HfSSe on WSi2N4 by HSE06 with r2SCAN's spin-orbit shift → calculated band gap E_g of WSi2N4 2.730 eV, calculated band gap E_g of HfSSe 1.411 eV
BiOCl/MoSe2 van der Waals heterostructure by HSE06 with r2SCAN's spin-orbit shift → calculated band gap E_g of MoSe2 1.79 eV, calculated band gap E_g of BiOCl 3.51 eV
MoxW1−xSe2 (x = 0.5)/MoSeS van der Waals heterostructure by HSE06 with r2SCAN's spin-orbit shift → calculated band gap E_g of MoSeS 1.94 eV, calculated band gap E_g of Mo0.5W0.5Se2 1.76 eV
PtTeS on GaSe by HSE06 with r2SCAN's spin-orbit shift → calculated band gap E_g of GaSe 2.983 eV, calculated band gap E_g of PtTeS 1.230 eV
HfSe2/MoSTe van der Waals heterostructure by HSE06 with r2SCAN's spin-orbit shift (remark: unreliable, as it has next to no gap) → calculated band gap E_g of MoSTe 1.49 eV, calculated band gap E_g of HfSe2 1.13 eV
MoxW1−xS2 (x = 0.75)/ZrS2 van der Waals heterostructure by HSE06 with r2SCAN's spin-orbit shift → calculated band gap E_g of ZrS2 1.98 eV, calculated band gap E_g of Mo0.75W0.25S2 2.06 eV
SnSe/In2Se3-tet van der Waals heterostructure by HSE06 with r2SCAN's spin-orbit shift → calculated band gap E_g of In2Se3-tet 1.50 eV, calculated band gap E_g of SnSe 1.51 eV
PtSeS/In2Se3-tet van der Waals heterostructure by HSE06 with r2SCAN's spin-orbit shift → calculated band gap E_g of In2Se3-tet 1.504 eV, calculated band gap E_g of PtSeS 2.111 eV
WSTe/HfNBr van der Waals heterostructure by HSE06 with r2SCAN's spin-orbit shift → calculated band gap E_g of HfNBr 2.972 eV, calculated band gap E_g of WSTe 1.649 eV
SiH on Sb2Te3 by HSE06 with r2SCAN's spin-orbit shift → calculated band gap E_g of Sb2Te3 0.718 eV, calculated band gap E_g of SiH 2.91 eV
PtSe2/MoTeSe van der Waals heterostructure by HSE06 with r2SCAN's spin-orbit shift → calculated band gap E_g of MoTeSe 1.59 eV, calculated band gap E_g of PtSe2 1.74 eV
BiClTe on MoTe2 by HSE06 with r2SCAN's spin-orbit shift → calculated band gap E_g of MoTe2 1.37 eV, calculated band gap E_g of BiClTe 1.54 eV
BiTeBr/InSe van der Waals heterostructure by HSE06 with r2SCAN's spin-orbit shift → calculated band gap E_g of InSe 2.39 eV, calculated band gap E_g of BiTeBr 1.41 eV
CdCl2 on In2Se3-tet by HSE06 with r2SCAN's spin-orbit shift → calculated band gap E_g of In2Se3-tet 1.50 eV, calculated band gap E_g of CdCl2 5.39 eV
HfSe2/WSe2 van der Waals heterostructure by HSE06 with r2SCAN's spin-orbit shift → calculated band gap E_g of WSe2 1.72 eV, calculated band gap E_g of HfSe2 1.13 eV
WSeTe/WSe2 van der Waals heterostructure by HSE06 with r2SCAN's spin-orbit shift → calculated band gap E_g of WSe2 1.72 eV, calculated band gap E_g of WSeTe 1.49 eV